At the DFT (r2SCAN) level, WFe2Ni2 (C2/m) shows a cell volume (10 atoms) of 119.8 Å³. According to DFT (r2SCAN), TiNbSi4 (Amm2) has a cell volume V of 174.3 Å³ and a number of atoms in the cell of 12.